GGA-PBE predicts that ZrMnAuIn in P4mm (remark: another spin order may be lower) has a magnetic moment per formula unit of 2.92 μB.

LDA predicts that La2MoN2O2 in P-6m2, No. 187 (remark: another spin order may be lower) has a magnetic moment per formula unit of 0.73 μB.